Simulation summary

Calculations on Ti4WN5 in I4/mmm with PBEsol yield a unit cell volume of 189.0 Å³ and a number of atoms in the cell of 20.